Computed values

Ca2Co2SiC [Immm] by r2SCAN meta-GGA => reflectance at a wavelength of 450 nm 49 %, reflectance at a wavelength of 550 nm 42 %, reflectance at a wavelength of 633 nm 42 %, reflectance at a wavelength of 650 nm 43 %
C4H5BrAtN3 [P-1] by optB86b-vdW (remark: doubtful) => electron effective mass m* 5.26 m_0
Mg$_3$SeS$_2$ [Immm, no. 71], Mg self-interstitial by r2SCAN with HSE06 band edges (remark: further charges may be stable) => zero-phonon energy for hole capture at a centre of charge +1 2.90 eV, relaxation energy for hole capture in charge state +1 0.79 eV, mean phonon energy of the q → q + 1 hole-capture transition with q = +1 35 meV, lower-bound estimate of the Huang–Rhys parameter S for hole trapping in charge state +1 22.4, classical nonradiative hole-trapping barrier (defect charge +1 before capture) 1.40 eV, E$_{em}$ (radiative h⁺ capture, initial charge +1) 2.11 eV
PrNiHg [Cmcm, no. 63], compare: mixture by BEEF-vdW => E$_f$ (BEEF-vdW) -0.341 eV per atom, σ(ΔE$_f$) over the BEEF-vdW ensemble 0.164 eV per atom, spread of ΔE = E − E(competing-phase mixture) 33 meV/atom, fraction of the ensemble in which it is lower in energy than the mixture of competing phases 78 %
Fe$_3$Zn [Pm-3m, no. 221] by r2SCAN+SOC => spin contribution to the magnetization 1.88 T
La$_3$MnAl$_3$Si$_2$ [P-62m, no. 189] by r2SCAN meta-GGA => electric field gradient (EFG) V$_{zz}$ at silicon nuclei -4.64 ×10²¹ V/m², Si quadrupolar asymmetry parameter η$_Q$ 0.00
Nb$_2$WSi$_3$C$_6$ [P3m1, no. 156] by HSE06 hybrid DFT (remark: doubtful: it includes the strain energy of another functional's geometry) => formation energy per atom 0.1 eV per atom
Zn$_7$Se$_5$Te$_2$ [R3m, no. 160] by DFT (PBEsol) => reciprocal of the direction-averaged inverse hole effective mass 0.276 m_0
MgGa$_2$SnN$_4$ [Pmm2, no. 25] by PET-MAD-S 1.6 (machine-learned potential) => lowest q = 0 optical phonon frequency ν$_{opt}$ (minus sign if imaginary) 134.2 1/cm, average lattice thermal conductivity at 300 K 48.86 W/mK, isotopically pure lattice thermal conductivity κ$_{pure}$ at 300 K, averaged over x, y and z 53.17 W/mK
glassy Si$_{0.48}$Mg$_{0.39}$Ta$_{0.13}$O$_{1.68}$ by r2SCAN meta-GGA (remark: a learned potential made the glass) => energy of formation per atom -2.927 eV per atom
AuAsTe [Pca2$_1$, no. 29] by r2SCAN+rVV10 => average Bader volume of Au 24.1 Å3, average Bader volume of As 23.7 Å3, average Bader volume of Te 30.1 Å3
Co-1212 (Sr$_2$YCu$_2$CoO$_7$) by r2SCAN+U and HSE06 => maximum longitudinal piezoelectric coefficient e$_{33}$* 0.46 C/m2, maximum longitudinal piezoelectric strain coefficient 2.4 pC/N, largest shear component of the piezoelectric strain tensor 4.6 pC/N, hydrostatic d coefficient magnitude 0.0 pC/N, effective g$_{33}$ along the optimum direction 16.7 mV m/N, maximum thickness-mode electromechanical coupling coefficient k_t² 0.6 %
CdHg$_3$ZnSe$_5$ [Imm2, no. 44], under 4 GPa by r2SCAN meta-GGA => first-shell Cd bond distance (max.) 2.591 angstrom, change in cell volume -6.260 %
SrCaAuAs [F-43m, no. 216] by r2SCAN meta-GGA => electron effective mass m* 0.16 m_0
Cu4Mo5O17 [P-1] by r2SCAN+SOC (remark: The undoped crystal's own electrons and holes change the coefficient by 10 μV/K or more up to 10¹⁸ per cm³ at 600 K and up to 10²⁰ at 900 K, and the second set's often at heavier doping and lower temperature too. Those values, of which some even have their sign reversed, hang on the gap, and on giving electrons and holes the same relaxation time. r2SCAN usually makes a gap too narrow. HSE06 gives these bands a gap of 1.66 eV; The holes are so heavy that they may hop rather than move in bands, which the calculation assumes) => undoped electrical conductivity over relaxation time at 600 K 0.0011 ×10¹⁸ per Ω m s, undoped electrical conductivity over relaxation time at 900 K 0.022 ×10¹⁸ per Ω m s
MnGa2Br8 [C2/m] by r2SCAN+U+rVV10 => energy offset ΔE to the next same-spin valence band 0.06 eV
V$_3$CrB$_4$ [Pmm2, no. 25] by r2SCAN meta-GGA => volume 9 A^3/atom
ordered GaTe$_{0.5}$S$_{0.5}$ [R3m, no. 160], uniaxially strained by -2% along [1-100] by PET-MAD-S 1.6+D3(BJ) (machine-learned potential) => volume 25 A^3/atom
Zr$_3$Ta$_3$SiAs$_2$ [P-62m, no. 189] by r2SCAN meta-GGA => formation energy per atom -0.8 eV per atom
NaY(PO4)F [C2/m] by r2SCAN meta-GGA => electric field gradient (EFG) V$_{zz}$ at sodium nuclei 0.69 ×10²¹ V/m², Na quadrupolar asymmetry parameter η$_Q$ 0.12, magnitude of the Na quadrupole coupling constant 1.73 MHz, highest-frequency Na NQR line 0.868 MHz, electric field gradient (EFG) V$_{zz}$ at yttrium nuclei 1.49 ×10²¹ V/m², Y quadrupolar asymmetry parameter η$_Q$ 0.83
Zr2B3 [Cmcm] by r2SCAN meta-GGA => volume 12 A^3/atom
CaAlSiN3 [P21], holes by HSE06+SOC => (S²σ/τ)_max at T = 300 K 11 ×10¹⁰ W/(m K² s), (S²σ/τ)_max at T = 600 K 24 ×10¹⁰ W/(m K² s), (S²σ/τ)_max at T = 900 K 35 ×10¹⁰ W/(m K² s)
La$_2$Cu$_4$Zn$_3$In [P-4m2, no. 115] by r2SCAN meta-GGA => Zn 3d orbital occupancy per atom 10, centroid of the occupied Zn 3d PDOS (E$_F$ = 0) -7.34 eV, In 5s orbital occupancy per atom 1.3, centroid of the occupied In 5s PDOS (E$_F$ = 0) -5.68 eV, In 5p orbital occupancy per atom 2.7, centroid of the occupied In 5p PDOS (E$_F$ = 0) -2.39 eV
Ag$_2$V$_3$TeS$_6$ [Pm, no. 6], neutral Te vacancy, under tellurium-rich conditions by r2SCAN meta-GGA => E$_{form}$ 0.8 eV